Simulation summary

Formula  Space group  Functional  Result
AuCl2  P-1  r2SCAN+rVV10  energy spacing of the two uppermost valence bands 0.24 eV
La16Ni7CoO32  P2/m  r2SCAN+U  largest local moment 2.47 Bohr magnetons; saturation magnetisation μ_0M_s 0.02 T; FM stabilisation energy against the most favourable competing order -115 meV per magnetic atom